Sr3PdAs4 (space group Immm), +2.4% biaxial strain in the (001) plane
functional: MACE-MPA-0 (machine-learned potential)
lowest optical phonon at the zone centre (negative if imaginary): 59.01 cm⁻¹

MgMnIn4Se8 (space group R3m)
functional: PBEsol
volume: 25.3 Å³/atom

Mo2IrGe2 (space group P4/mbm)
functional: r2SCAN
density of states within about 0.2 eV of the Fermi level: 0.906 states/eV per atom

(100)-oriented CaZn2AlSi surface (space group I-4m2), thickness t = 8.0 Å
functional: HSE06
remark: doubtful: it includes the strain energy of another functional's geometry
surface energy: 0.84 J/m2

ZnH2Cl2 (space group P42/mmc)
functional: HSE06
calculated least direct gap: 6.21 eV
calculated band gap with spin-orbit coupling: 6.18 eV

BaPd2GaSn (space group P4/nmm)
functional: r2SCAN
mean Bader basin volume (Ba): 25.8 Å³
mean Bader basin volume (Pd): 23.7 Å³
mean Bader basin volume (Ga): 18.2 Å³
mean Bader basin volume (Sn): 24.0 Å³

GdY3RuCl5 (space group P1)
functional: r2SCAN+U
remark: the magnetic order is undecided
largest atomic moment: 7.04 μB
magnetisation: 0.15 T

film of fcc Al (100) on rock-salt PaN (100)
functional: r2SCAN+rVV10
work of separation: 2.11 J/m²
shortest distance across: 1.99 Å
contact potential: 1.57 eV